Compound	Symmetry	Method	Cell volume (hexagonal axes) [Å³]	Number of formula units Z
Zn5S3Se2	R3m	PET-OMat-S (machine-learned potential)	646.1	3